Computed values

Formula	Space group	System	Functional	Result
TlAgSb2Te4	R-3m, No. 166	temperature: 600	self-consistent phonons (a learned potential corrected by r2SCAN, on DFT's structure as the potential relaxed it when warm)	lowest static frequency in the superlattice at 600 K by SCPH in a potential corrected to r2SCAN -6 cm⁻¹; static frequency of the softest mode that doubles the cell at 600 K by SCPH in a potential corrected to r2SCAN -6 cm⁻¹; static frequency of the lowest optical mode at Γ at 600 K by SCPH in a potential corrected to r2SCAN 25 cm⁻¹; anharmonicity σ at 600 K by SCPH in a potential corrected to r2SCAN 0.54; vibrational free energy at 600 K by SCPH in a potential corrected to r2SCAN -280.1 meV per atom; vibrational entropy at 600 K by SCPH in a potential corrected to r2SCAN 558.4 J/(mol K)
Pb2CdSn2Te5	R-3m, No. 166	temperature: 600	self-consistent phonons (a learned potential corrected by r2SCAN+rVV10, on DFT's structure as the potential relaxed it when warm)	lowest static frequency in the superlattice at 600 K by SCPH in a potential corrected to r2SCAN 13 cm⁻¹; static frequency of the softest mode that doubles the cell at 600 K by SCPH in a potential corrected to r2SCAN 13 cm⁻¹; static frequency of the lowest optical mode at Γ at 600 K by SCPH in a potential corrected to r2SCAN 31 cm⁻¹; anharmonicity σ at 600 K by SCPH in a potential corrected to r2SCAN+rVV10 0.49; vibrational free energy at 600 K by SCPH in a potential corrected to r2SCAN -274.9 meV per atom; vibrational entropy at 600 K by SCPH in a potential corrected to r2SCAN 692 J/(mol K)